Simulation summary

TlTbF4 (P3m1)
functional: r2SCAN
remark: 4f moments left out
magnetic moment: 0.0 μB per atom